- C16MnSc3Ti12 (Im-3m): DFT-r2SCAN cell volume V 668.2 Å³, number of formula units Z 2
- PrPt2 (Fd-3m): DFT-r2SCAN cell volume V (Z = 8) 472.6 Å³
- MnNi3Te4 (P-43m): DFT-r2SCAN (remark: not the ground state) cell volume V (Z = 1) 180.6 Å³, volume per atom 22.57 Å³
- Sb3Te2 (R-3m): WC (remark: doubtful: it relaxed to a cell whose proportions differ from the given one's by over 8%) cell volume V (hexagonal axes, 15 atoms) 465.5 Å³, volume per atom 31.03 Å³
- C40 vanadium disilicide: AM05 cell volume V (Z = 3) 111.8 Å³
- BaGaHSn (R3m): DFT-r2SCAN cell volume V (hexagonal axes, 12 atoms) 303.2 Å³
- Cs3BiF6 (Fm-3m): DFT-r2SCAN cell volume V (40 atoms) 1028 Å³
- Cl6NaSmSr (P-31c): r2SCAN+rVV10 cell volume V (18 atoms) 520.6 Å³